DFT results

When IrGa2Al (space group #63) is calculated with DFT (r2SCAN), the electric field gradient Vzz at Ga is -4.67 ×10²¹ V/m², the Ga quadrupolar asymmetry parameter ηQ is 0.47, the unsigned quadrupole coupling constant (QCC) of Ga is 19.3 MHz, the highest nuclear quadrupole resonance frequency of gallium is 10.0 MHz, the electric field gradient Vzz at Al is -5.04 ×10²¹ V/m² and the Al quadrupolar asymmetry parameter ηQ is 0.93.